1. monoclinic PaScCa2S6 (space group #14): r²SCAN computed E_gap 2.17 eV
2. hexagonal Ni2SbSe2 (space group #194): r²SCAN+rVV10 density of electronic states at ε_F 0.40 per eV per atom